TlPbMnBr5 (C2/c) was studied in r2SCAN+U+rVV10, where its sizes of spin moments (with spin-orbit coupling, Mn) equals 4.42 μB.